Computed values

Compound, Space group, System, Method, Remark, Result
tetragonal HfSiO4, I41/amd, Cl(O), r2SCAN with HSE06 band edges, -, zero phonon line (hole capture at charge -1) 4.76 eV; relaxation energy (hole capture at charge -1) 1.69 eV; mean phonon energy (hole capture at charge -1) 82 meV; lower bound on the Huang Rhys factor (hole capture at charge -1) 20.5; classical barrier to nonradiative capture (hole capture at charge -1) 1.40 eV; emission peak if radiative (hole capture at charge -1) 3.07 eV
tetragonal ZrO2, -, Pd(i), hybrid DFT (HSE06), further charges may be stable, zero phonon line (hole capture at charge +1) 2.96 eV; mean phonon energy (hole capture at charge +1) 54 meV; emission width at 300 K (hole capture at charge +1) 0.75 eV